Ta2O5 (C2) by DFT (r2SCAN) -> upper-bound estimate of the polarization reversal barrier Eb 84.8 meV/atom, upper bound on the polar well depth 84.8 meV/atom, energy of the nonpolar reference structure relative to the polar phase 84.8 meV/atom
Ba3Ge6O9N4 (P3), electrons by HSE06 with spin–orbit coupling -> max. power factor/τ (T = 300 K) 2.6 ×10¹⁰ W/(m K² s), max. power factor/τ (T = 600 K) 7.1 ×10¹⁰ W/(m K² s), max. power factor/τ (T = 900 K) 13 ×10¹⁰ W/(m K² s)
rhombohedral Ca2Y4SO7 (R3m), on the lattice of Ca2In4SO7 by DFT (r2SCAN) -> min. optical phonon freq. at Γ (imag. as negative) 50.03 1/cm, average ε∞ 3.900, long-wavelength index of refraction (isotropic average) 1.975, birefringence n∥ − n⊥ relative to the optic axis 0.017
monoclinic K2Pb3Cl8 (C2/m) by r2SCAN shifted to the HSE06 gap with spin–orbit coupling -> threshold energy for direct absorption of 1 per micrometer 4.09 eV, calculated blueshift of the absorption onset from the bandgap 0.21 eV, threshold energy for direct absorption of 10 per micrometer 4.35 eV, coefficient of direct absorption for 589 nm light 0.00 per μm, ideal solar cell efficiency for a 0.5 μm thick absorber with direct absorption only 0.0 %